First-principles data

With SevenNet-l3i5 (machine-learned potential), we obtain for Ta2Ni3PdAu2 [Ibam, orthorhombic] (ordered, space group Ibam, 25% unlike pairs) (remark: doubtful: it relaxed to a cell whose proportions differ from the given one's by over 8%) an energy relative to the C222 order of -41.48 meV/atom.